Computed values

CrUS$_4$ (#10)
functional: DFT-HSE06
computed band gap: 1.6 eV

Ba$_3$CuNb$_2$O$_9$ (#12)
functional: r2SCAN+U
computed band gap: 2.2 eV